Calculated properties

Calculations on Mg1 O8 P2 Si1 in C2/m, #12 with GGA-PBEsol yield a calculated minimum vertical band gap of 5.010 eV.

With r²SCAN, we obtain for a two-dimensional crystal of Hf1 Se8 Sn2 Zr1 a mixing enthalpy ΔH_mix with respect to ZrSnSe4 and HfSnSe4 in the same 2D structure of 0.160 meV atom⁻¹.

Calculations on C12H16CdN2S8 in C2/m (-0.8% biaxial strain in the (010) plane) with HSE06+D3(BJ) yield a calculated VBM–CBM gap of 2.37 eV.

Calculations on a Be1 Cd3 Se4(210) slab in P-43m, #215 with r2SCAN+rVV10 yield a surface energy per unit area of 0.74 J/m².

Calculations on R-3 CrGeTe3(0001) on P63mc InN(10-10) with r2SCAN+rVV10 yield an ideal work of separation of 0.576 J/m², a d_min (film–substrate) of 3.12 Å and an interface dipole of -0.350 eV.

With r2SCAN+rVV10, we obtain for La8 S1 Si3 Te4 in R-3m, #166 a DOS(E_F) (with SOC) of 0.33 per eV per atom.

Calculations on La2 O6 Tc1 in P21/c, #14 with r²SCAN yield a m_h* at 6° from [10−1] of 3.7 mₑ, an effective mass of holes in the b direction of 6.8 mₑ and a m_h* at 25° from [101] of 7.2 mₑ.

With r2SCAN+U, we obtain for Ag1 Cr1 F6 in P-1, #2 an energy above hull (E_hull) of 0.0 meV atom⁻¹ and a ρ_calc of 4.41 g/cm^3.

With r²SCAN, we obtain for Bi1 Hf1 Nb1 in C2/m, #12 an average Bader volume of Hf of 18.9 Å^3, an average Bader volume of Nb of 19.8 Å^3 and an average Bader volume of Bi of 32.0 Å^3.

With r2SCAN+rVV10, we obtain for Cu1 La1 Se1 Sr1 Te2 in Cmcm, #63 a F_vib including zero-point energy at 50 K of 18 meV atom⁻¹, a F_vib including zero-point energy at 100 K of 11 meV atom⁻¹, a F_vib including zero-point energy at 200 K of -17 meV atom⁻¹, a F_vib including zero-point energy at 298 K of -58 meV atom⁻¹, a F_vib including zero-point energy at 600 K of -226 meV atom⁻¹ and a F_vib including zero-point energy at 1000 K of -509 meV atom⁻¹.

Calculations on Y1 Zn1 Zr2 in Immm, #71 with r²SCAN yield a ΔE_f of -0.12 eV per atom.

Calculations on Ni2RuIr2 in Immm with r²SCAN yield a real permittivity ε′ at 633 nm of -28 and an imaginary part of the dielectric function at 633 nm of 39.

Calculations on HfPtSi in Pnma with r²SCAN yield a G of 110 GPa and a Young modulus of 281 GPa.

Calculations on Ba2 O6 Te1 Zn1 in Fm-3m, #225 with r²SCAN yield a clamped-ion permittivity ε_∞ computed with the r2SCAN functional of 4.28.

Calculations on Al4 Au3 Ca2 Cu1 in P-4m2, #115 with r²SCAN yield a partial DOS of Ca 3d states at E_F per eV and Ca atom of 0.45, a partial DOS of Cu 3d states at E_F per eV and Cu atom of 0.099, a partial DOS of Au 5d states at E_F per eV and Au atom of 0.091 and a partial DOS of Al 3p states at E_F per eV and Al atom of 0.52.

With r²SCAN, we obtain for Ba3In8Ga3 in C2/m an electronic density of states at the Fermi level N(E_F) of 0.43 per eV per atom.

Calculations on Y4GaScN6 in C2/m with r²SCAN yield a ΔE_f of -1.64 eV per atom.

With r²SCAN, we obtain for a neutral La monovacancy (VLa) (12-fold site) in Al2 Ge1 La2 in Cmcm, #63 (30-atom supercell) an avg. 1NN radial relaxation around the defect (+ outward, − inward) of -0.066 Å and a largest host-atom relaxation distance of 0.571 Å.

Calculations on ZrGeO4 in I-4m2 with G0W0+BSE yield an exciton binding energy (lowest direct state) of 0.681 eV, a photon energy of the first optically allowed exciton resonance of 4.726 eV and a BSE refractive index at 589 nm of 2.034.

With r²SCAN, we obtain for As1 S2 Sn1 Y4 in Imma, #74 a real permittivity ε′ at 633 nm of 5.0 and an imaginary part of the dielectric function at 633 nm of 8.2.

Calculations on Ce3 Cs3 Se8 Sn1 in R-3m, #166 with r2SCAN+rVV10 yield an absolute local spin moment on Ce including SOC of 0.81 μ_B and a net spin moment with SOC of 2.38 μB per formula unit.

With rVV10, we obtain for Hf2PtS6 in P-3m1 (-2% uniaxial strain along [11-20]) a softest optical mode frequency at q = 0 (negative if unstable) of 21.65 1/cm.

With r2SCAN+rVV10, we obtain for Al1 Cl6 Ir1 in C2, #5 a m_h* at 2° from [10−1] of 2.5 mₑ, an effective mass of holes in the b direction of 3.0 mₑ and an effective hole mass m_h parallel to [101] of 3.1 mₑ.

With GGA-PBEsol, we obtain for In1 K5 O2 S1 in P4/mmm, #123 a V/N of 28.4 Å^3/atom.

With HSEsol, we obtain for C4H9N7 in P21/m, #11 (at 6 GPa) a calculated minimum vertical band gap of 5.852 eV.

With r²SCAN, we obtain for Fe5 V3 in Im-3m, #229 a V_zz at the V nucleus of -0.14 ×10²¹ V/m², an asymmetry parameter of the electric field gradient at V of 0.00, a V quadrupolar coupling magnitude of 0.174 MHz and a V NQR frequency ν_NQR (highest line) of 0.037 MHz.

Calculations on an Al1 Pd2 Sr1(100) slab in Pmmn, #59 (8.6 Å thick) with GGA-PBEsol yield an electron work function of 3.58 eV.

With r²SCAN, we obtain for Ag5 In1 Sn1 in C2/c, #15 a calculated electronic band gap E_g with SOC included of 0.00 eV.

With r²SCAN, we obtain for Ca2 Ga2 O5 in Ima2, #46 a calculated band gap of the nonpolar reference structure of 2.62 eV.

Calculations on Sr3Ca12Zn in P4/mmm with r²SCAN yield a ħω_p (intraband, unscreened) of 2.83 eV, a minimum unscreened ħω_p over polarizations of 2.55 eV, a lowest plasmon energy of 4.26 eV, a transparency window width above the plasmon energy of 0.00 eV, a plasmonic figure of merit −ε′/ε″ at 633 nm of 2.0 and an absorptance averaged over the solar spectrum in the opaque limit of 27 %.

With r2SCAN+rVV10, we obtain for a Mo1 Se6 W2(0001) slab in P3m1, #156 (terminated by Se over W, Se and Se, from the bulk band edges) a conduction band minimum below the vacuum level of 4.02 eV.

With r2SCAN+U and HSE06, we obtain for SrFe(SeO4)2 in P-1 a frequency of the strongest IR mode of 849 1/cm, a band strength A of the most intense IR absorption of 973 km/mol, a ΣI_IR of 4961 km/mol and a highest polar LO phonon frequency of 914 1/cm.